## tetragonal CHf2 in P4_2/mnm
DFT-r2SCAN results
calculated bandgap energy: 0.00 eV

## rhombohedral Al2La3LiO15Sr2Ta2 in R-3c
DFT-HSE06 results
calculated bandgap energy: 5.37 eV